Computed values

At the r2SCAN level, BiF3 (space group P63/mmc) shows a hole mass (in the ab plane) of 12 m_e and a hole mass (along c) of 0.62 m_e. According to r²SCAN+rVV10, La2 Np1 Te6 Tl3 (space group C2/m, no. 12) has a hole mass (at 2° from the normal to the ab plane) of 0.28 m_e, a hole mass (along b) of 0.38 m_e and a hole mass (at 2° from a) of 0.39 m_e. According to r²SCAN+rVV10, Tl4Dy3YS8 (space group R-3m) has a hole mass (in the ab plane) of 0.60 m_e and a hole mass (along c) of 0.20 m_e. According to r2SCAN, Au1 Cu1 F4 (space group P-1, no. 2) has a hole mass (at 12° from [101]) of 5.6 m_e, a hole mass (at 17° from [10−1]) of 24 m_e and a hole mass (at 8° from the normal to the ac plane) of 45 m_e. According to r2SCAN, SrLaCu2AmO6 (space group I4mm) has a hole mass (in the ab plane) of 3.3 m_e. According to r2SCAN, Ag2 Cl6 In1 Li1 (space group R3, no. 146) has a hole mass (in the ab plane) of 4.7 m_e and a hole mass (along c) of 5.8 m_e. At the r²SCAN+rVV10 level, Ba2LaNpS6 (space group P21/c) shows a hole mass (along b) of 1.7 m_e and a hole mass (along c) of 2.0 m_e. According to r²SCAN+rVV10, Pr4O3I4 (space group Pmm2) has a hole mass (along a) of 3.9 m_e, a hole mass (along b) of 12 m_e and a hole mass (along c) of 30 m_e. According to r2SCAN, Ag1 Ca1 F4 (space group I4_1/a, no. 88) has a hole mass (in the ab plane) of 18 m_e. At the r²SCAN+rVV10 level, Ba1 S3 Sn1 (space group Pnma, no. 62) shows a hole mass (along a) of 0.67 m_e, a hole mass (along b) of 0.99 m_e and a hole mass (along c) of 12 m_e. At the r2SCAN level, Bi1 Cu1 La2 S5 (space group Pnma, no. 62) shows a hole mass (along a) of 2.2 m_e, a hole mass (along b) of 2.5 m_e and a hole mass (along c) of 3.5 m_e. At the r²SCAN+rVV10 level, Cs1 H4 N1 O1 (space group C2/m, no. 12) shows a hole mass (along b) of 8.0 m_e, a hole mass (at 3° from the normal to the bc plane) of 12 m_e and a hole mass (at 3° from c) of 12 m_e.